We ran PET-MAD-S 1.6 (machine-learned potential) on ScSeF (P4/nmm) (remark: without LO-TO splitting) and found that its top zone-centre optical mode is 349 cm⁻¹. We ran r²SCAN on a (1 0 0)-oriented filled β-manganese Co2Mo3N surface (outermost layer Mo, subsurface Co) and found that its surface energy σ is 2.92 J m⁻². When a (2 1 3)-oriented stannite HgCu2GeTe4 surface (#121) is calculated with r²SCAN+rVV10, the surface energy σ is 0.50 J m⁻². When a (10-14)-oriented Hf2CN surface (#166) is calculated with r²SCAN (remark: on (10−14), O next to Hf, H to C and Hf), the activation barrier Ea for H2O(ads) dissociation calculated with the r2SCAN functional is 0.24 eV and the H2O dissociation TS energy (r2SCAN) is -0.533 eV.